DFT results

| Crystal | Space group | Case | Theory | Maximum phonon energy [meV] |
|---|---|---|---|---|
| La3NiPd2Sn3 | P-62m | - | PBEsol + SOC | 24 |
| 2H-CuAlO2 | - | electron carriers | PBEsol on HSE06 bands | 105 |
| CsCl-type HfRu | - | - | PBEsol + SOC | 27 |
| Pd5ZnSe | P4/mmm | - | r²SCAN | 31 |